DFT results

Calculations on N on Se's site in Ge2SeS in Pmc21 (in the growth that favours it most) with r2SCAN+rVV10 with HSE06 band edges (remark: further charges may be stable) yield a defect formation energy E^f for a mid-gap Fermi level of 1.65 eV.
With r2SCAN+rVV10 with HSE06 band edges, we obtain for arsenic replacing germanium (AsGe) in GST124 (GeSb2Te4) in R3m (defect formation energy minimized over growth conditions) (remark: further charges may be stable) a defect formation energy E^f for a mid-gap Fermi level of 0.61 eV.
Calculations on aluminum replacing zinc (AlZn) in hexagonal zinc sulfide (defect formation energy minimized over growth conditions) with r2SCAN with HSE06 band edges yield a defect formation energy E^f for a mid-gap Fermi level of -0.25 eV.
With r2SCAN with HSE06 band edges, we obtain for lithium replacing strontium (LiSr) in strontium hydroxide (Sr(OH)2) in Pnma (defect formation energy minimized over growth conditions) (remark: further charges may be stable) a defect formation energy E^f for a mid-gap Fermi level of 0.79 eV.
With r2SCAN with HSE06 band edges, we obtain for hydrogen in an interstitial position (H(i)) in dibismuth trimolybdenum dodecaoxide (Bi2Mo3O12) in P2_1/c (defect formation energy minimized over growth conditions) a defect formation energy E^f for a mid-gap Fermi level of -0.18 eV.
With r2SCAN+rVV10 with HSE06 band edges, we obtain for an aluminum vacancy (VAl) in Al2 Cs3 Sb3 in P2_1/m (defect formation energy minimized over growth conditions) (remark: further charges may be stable) a defect formation energy E^f for a mid-gap Fermi level of 1.29 eV.
Calculations on an oxygen self-interstitial (O(i)) in xenotime yttrium phosphate in I4_1/amd (defect formation energy minimized over growth conditions) with r2SCAN with HSE06 band edges yield a defect formation energy E^f for a mid-gap Fermi level of 3.38 eV.
With r2SCAN with HSE06 band edges, we obtain for lithium replacing zinc (LiZn) in spinel zinc indate (defect formation energy minimized over growth conditions) (remark: further charges may be stable) a defect formation energy E^f for a mid-gap Fermi level of 1.27 eV.